When cadmium pyroarsenate (Cd2As2O7) (#2) is calculated with DFT (PBEsol), the electron effective mass m* is 0.27 m0.